Computed values

Q: What does r²SCAN+rVV10 give for Ru(0001)/Ta-ended TaN(10$\bar{1}$2) (tungsten carbide type)?
A: The work of separation is 4.89 J/m², the work of adhesion (at most twice the metal's surface energy) is 4.89 J/m², the contact angle is 59.4 degrees and the spacing is 1.76 Å.